DFT-r2SCAN run on Gd2RuGa6 (Fm-3m) finished: per-atom electron population of the occupied Gd(5d) states = 2.3, Gd 5d-band center vs. E_F (occupied states) = -2.72 eV, per-atom electron population of the occupied Gd(4f) states = 7.0, Gd 4f-band center vs. E_F (occupied states) = -5.45 eV, per-atom electron population of the occupied Ru(4d) states = 7.5, Ru 4d-band center vs. E_F (occupied states) = -2.20 eV
DFT-r2SCAN run on Ba4Rh3ZrO12 (R-3m) finished: per-atom electron population of the occupied Ba(5p) states = 5.9, Ba 5p-band center vs. E_F (occupied states) = -11.59 eV, per-atom electron population of the occupied Rh(4d) states = 7.0, Rh 4d-band center vs. E_F (occupied states) = -3.74 eV, per-atom electron population of the occupied Zr(4d) states = 1.9, Zr 4d-band center vs. E_F (occupied states) = -3.95 eV
r2SCAN+rVV10 run on orthorhombic Y3InSe6 (Cmc2_1) finished: per-atom electron population of the occupied Y(4d) states = 1.7, per-atom electron population of the occupied In(5s) states = 1.0, mean energy of the filled indium 5s states measured from the valence band edge = -6.18 eV, per-atom electron population of the occupied In(5p) states = 1.6, per-atom electron population of the occupied Se(4p) states = 4.7, mean energy of the filled selenium 4p states measured from the valence band edge = -2.13 eV
DFT-r2SCAN run on monoclinic Pd3Te4 (C2/m) finished: per-atom electron population of the occupied Pd(4d) states = 9.2, Pd 4d-band center vs. E_F (occupied states) = -3.50 eV, per-atom electron population of the occupied Te(5s) states = 1.9, Te 5s-band center vs. E_F (occupied states) = -11.82 eV, per-atom electron population of the occupied Te(5p) states = 4.1, Te 5p-band center vs. E_F (occupied states) = -3.65 eV
r2SCAN+rVV10 run on monoclinic CdAsCl (P2_1/m) finished: per-atom electron population of the occupied Cd(4d) states = 10, mean energy of the filled cadmium 4d states measured from the valence band edge = -8.96 eV, per-atom electron population of the occupied As(4s) states = 1.8, mean energy of the filled arsenic 4s states measured from the valence band edge = -11.06 eV, per-atom electron population of the occupied As(4p) states = 3.6, mean energy of the filled arsenic 4p states measured from the valence band edge = -3.24 eV
DFT-r2SCAN run on Cs4NaHg3F12 (Im-3m) finished: per-atom electron population of the occupied Cs(5p) states = 6.0, Cs 5p-band center vs. E_F (occupied states) = -5.80 eV, per-atom electron population of the occupied Hg(5d) states = 9.8, Hg 5d-band center vs. E_F (occupied states) = -4.59 eV, per-atom electron population of the occupied F(2p) states = 5.7, F 2p-band center vs. E_F (occupied states) = -2.44 eV
DFT-r2SCAN run on orthorhombic Sr2Au5Zn5 (Pmmm) finished: per-atom electron population of the occupied Au(5d) states = 9.8, Au 5d-band center vs. E_F (occupied states) = -4.89 eV, per-atom electron population of the occupied Zn(3d) states = 10, Zn 3d-band center vs. E_F (occupied states) = -7.65 eV
DFT-r2SCAN run on tetragonal BaMgAlGe2 (I-4m2) finished: per-atom electron population of the occupied Ge(4p) states = 3.6, Ge 4p-band center vs. E_F (occupied states) = -2.35 eV
DFT-r2SCAN run on cubic Nd4MgRu (F-43m) finished: per-atom electron population of the occupied Nd(5d) states = 2.3, Nd 5d-band center vs. E_F (occupied states) = -1.31 eV, per-atom electron population of the occupied Ru(4d) states = 7.5, Ru 4d-band center vs. E_F (occupied states) = -1.90 eV
DFT-r2SCAN run on hexagonal Ba2Sr3Al5Sn (P-6m2) finished: per-atom electron population of the occupied Ba(5p) states = 5.9, Ba 5p-band center vs. E_F (occupied states) = -13.58 eV, per-atom electron population of the occupied Al(3p) states = 2.6, Al 3p-band center vs. E_F (occupied states) = -2.12 eV, per-atom electron population of the occupied Sn(5s) states = 1.7, Sn 5s-band center vs. E_F (occupied states) = -6.48 eV
DFT-r2SCAN run on tetragonal Y2IrPdC (P4/mmm) finished: per-atom electron population of the occupied C(2p) states = 3.3, C 2p-band center vs. E_F (occupied states) = -4.10 eV
DFT-r2SCAN run on quaternary Heusler VFeCoAl finished: per-atom electron population of the occupied Al(3p) states = 2.7, Al 3p-band center vs. E_F (occupied states) = -3.74 eV
DFT-r2SCAN run on monoclinic LaCuZn (C2/m) finished: per-atom electron population of the occupied Zn(3d) states = 9.9, Zn 3d-band center vs. E_F (occupied states) = -7.33 eV
DFT-r2SCAN run on NaAgF5 (C2/c) finished: per-atom electron population of the occupied Ag(4d) states = 8.5, Ag 4d-band center vs. E_F (occupied states) = -5.07 eV, per-atom electron population of the occupied F(2p) states = 5.5, F 2p-band center vs. E_F (occupied states) = -2.61 eV
DFT-r2SCAN run on tetragonal La2RhPd3Ga4 (P-4m2) finished: per-atom electron population of the occupied Pd(4d) states = 9.2, Pd 4d-band center vs. E_F (occupied states) = -3.60 eV, per-atom electron population of the occupied Ga(4s) states = 1.2, Ga 4s-band center vs. E_F (occupied states) = -6.63 eV, per-atom electron population of the occupied Ga(4p) states = 2.0, Ga 4p-band center vs. E_F (occupied states) = -2.77 eV
DFT-r2SCAN run on orthorhombic Zr6Fe2Ir (Immm) finished: per-atom electron population of the occupied Zr(4d) states = 3.1, Zr 4d-band center vs. E_F (occupied states) = -1.98 eV, per-atom electron population of the occupied Fe(3d) states = 6.9, Fe 3d-band center vs. E_F (occupied states) = -1.96 eV, per-atom electron population of the occupied Ir(5d) states = 7.9, Ir 5d-band center vs. E_F (occupied states) = -3.23 eV